K2BaMo2O8 in #160, gap: G0W0
functional: the Bethe-Salpeter equation (on r2SCAN's bands, from G0W0's gap)
theoretical photon energy of the first bright exciton (counted from G0W0's gap): 4.91 eV